DFT (r2SCAN) gives In7N2PAs4 [Imm2] a unit cell volume (28 atoms) of 666.4 Å³.

DFT (PBEsol) gives SrZn2Sn2 [P21/m] a cell volume V (10 atoms) of 236.2 Å³.

r²SCAN+rVV10 gives PbCaSe₂ [I4₁/amd, #141] a volume of the unit cell (Z = 4) of 440.6 Å³.

r²SCAN+rVV10 gives L12 TiPd3 [Pm-3m] a cell volume of 58.32 Å³, a number of formula units Z of 1 and a volume per atom of 14.58 Å³.